DFT results

strontium indium oxide (Cmcm, orthorhombic) by r2SCAN meta-GGA -> cell volume V 375.8 Å³, number of formula units Z 4
lead hexaferrite (PbFe12O19) by RPBE -> cell volume V (Z = 2) 716.8 Å³
FeV3 (Pm-3n, cubic) by r²SCAN+rVV10 -> cell volume V (8 atoms) 97.57 Å³, volume per atom 12.20 Å³
Hf2SeS (Imma, orthorhombic) by BEEF-vdW -> cell volume V (16 atoms) 308.9 Å³
Ti3Nd2BaO10 (P21/m, monoclinic) by r²SCAN0 (remark: it relaxed far from the starting structure) -> cell volume V (64 atoms) 827.5 Å³, volume per atom 12.93 Å³
Rh2FeHf3 (P4/mmm, tetragonal) by r2SCAN meta-GGA -> cell volume V (Z = 1) 100.6 Å³
TiZrBa2O6 (Fm-3m, cubic) by DFT-LDA -> cell volume V (40 atoms) 532.7 Å³
Pt4Co (I4/mmm, tetragonal) by r2SCAN meta-GGA -> cell volume V 145.2 Å³, number of atoms in the cell 10, volume per atom 14.52 Å³
cesium tin tribromide (R-3c, rhombohedral) by PET-OMAD-S (machine-learned potential) -> cell volume V (hexagonal axes, 30 atoms) 1132 Å³, volume per atom 37.74 Å³
SnGe3 (R3m, rhombohedral) by LAK -> cell volume V (hexagonal axes, 12 atoms) 330.3 Å³
In3RuNb12 (Pmmm, orthorhombic) by r2SCAN meta-GGA -> cell volume V (16 atoms) 291.8 Å³, volume per atom 18.24 Å³
VCrFeO7 (P1, triclinic) by r²SCAN+U -> cell volume V (Z = 1) 134.9 Å³
Mg3BeO4 (I-42m, tetragonal) by r²SCAN+D3(BJ) -> cell volume V 164.8 Å³, number of atoms in the cell 16
BaNaOH (P4/nmm, tetragonal) by GGA-PBEsol -> cell volume V (8 atoms) 134.4 Å³, volume per atom 16.80 Å³
SnGeO4 (Cmmm, orthorhombic) by PBE+D3 -> cell volume V 134.3 Å³, number of formula units Z 2
Sc8CeGe2S8 (P2/m, monoclinic) by r2SCAN meta-GGA -> cell volume V (19 atoms) 387.8 Å³